DFT results

MACE-MPA-0 (machine-learned potential) gives trigonal AsAu2Ca2Sb (P3m1, #156) (+2% biaxial strain in the (0001) plane) an energy relative to the unstrained structure of 7.585 meV/atom and an average in-plane normal stress (+ tensile, − compressive) of 2.369 GPa.
r2SCAN with HSE06 band edges predicts that the point defect Se_P in orthorhombic IrPTe (Pbca, #61) (in the growth that favours it most) (remark: further charges may be stable) has a formation energy ΔE_f with the Fermi level at the center of the bandgap of 0.54 eV.